DFT results

VMn2Ru3 (P4/mmm)
functional: DFT (r2SCAN)
quadrupole coupling size (Mn): 1.60 MHz
highest NQR line (Mn): 0.479 MHz

NdAuSn (P6_3/mmc)
functional: DFT (r2SCAN)
resistivity times mean free path along worst axis: 82.2 ×10⁻¹⁶ Ω m²

AgNbO3 (R3c)
functional: DFT (r2SCAN)
calculated band gap: 2.41 eV
lab value: AgNbO3 (phase not stated): band gap = 2.9 eV

KMnMoO4F (C2/c)
functional: hybrid DFT (HSE06)
calculated band gap: 3.53 eV